Computed values

Q: What does DFT-r2SCAN give for Sc5Al2O2 (scandium aluminum oxide) (Imma, no. 74)?
A: The λ × mean-squared phonon energy is 237 meV² and the Allen-Dynes logarithmic average frequency ω_ln (r2SCAN, any SOC correction included) is 20.0 meV.